Mo2Ag2CoAl3 in P4mm, #99 by PBEsol+DMFT => γ_el 23.888 mJ/(mol K²)
Nb3B4 in Immm, #71 by PBEsol+DMFT => γ_el 5.187 mJ/(mol K²)
La2NiAs in Pnma, #62 by PBEsol+DMFT => γ_el 7.068 mJ/(mol K²)
CuAg in P-6m2, #187 by DFT (PBEsol) => frequency of the lowest Γ-point optical mode (negative values denote imaginary frequencies) 94.66 cm^-1, coefficient of linear expansion at 300 K averaged over the three principal axes 17.79 ppm/°C, linear thermal expansivity normal to the c-axis at 300 K 20.07 ppm/°C, α_c at 300 K 13.22 ppm/°C, Grüneisen coefficient at a temperature of 300 K 2.545, heat capacity C_p at 300 K 50.48 J/(mol K)